Simulation summary

amorphous Co75B20Ti5 was studied in r²SCAN (remark: a learned potential made the glass), where its vibrational entropy S_vib at 300 K equals 3.05 k_B per atom and its ZPVE equals 48.3 meV atom⁻¹.

amorphous Ge15In13Se72 was studied in r²SCAN+rVV10 (remark: a learned potential made the glass), where its vibrational entropy S_vib at 300 K equals 5.02 k_B per atom and its ZPVE equals 26.1 meV atom⁻¹.

Within r²SCAN+rVV10, La0.89Al0.11O1.5 glass (remark: a learned potential made the glass) is found to have a vibrational entropy S_vib at 300 K of 3.13 k_B per atom and a ZPVE of 51.3 meV atom⁻¹.

amorphous Sb7S50Te43 was studied in r²SCAN+rVV10 (remark: a learned potential made the glass), where its vibrational entropy S_vib at 300 K equals 5.00 k_B per atom and its ZPVE equals 28.3 meV atom⁻¹.

amorphous Co89B11 was studied in r²SCAN (remark: a learned potential made the glass; some cells are partly ordered), where its vibrational entropy S_vib at 300 K equals 3.28 k_B per atom and its ZPVE equals 42.8 meV atom⁻¹.

Within r²SCAN+rVV10, H0.4Si0.37B0.18C0.05 glass (mass density 1.777 g cm⁻³) (remark: a learned potential made the glass; the alloy has partly unmixed) is found to have a vibrational entropy S_vib at 300 K of 1.58 k_B per atom and a ZPVE of 153 meV atom⁻¹.

amorphous In58Sn33Ga9 oxide was studied in r²SCAN+rVV10 (remark: a learned potential made the glass), where its vibrational entropy S_vib at 300 K equals 2.55 k_B per atom and its ZPVE equals 64.1 meV atom⁻¹.

Within r²SCAN+rVV10, Si0.25Te0.75 glass (remark: a learned potential made the glass) is found to have a vibrational entropy S_vib at 300 K of 5.29 k_B per atom and a ZPVE of 27.2 meV atom⁻¹.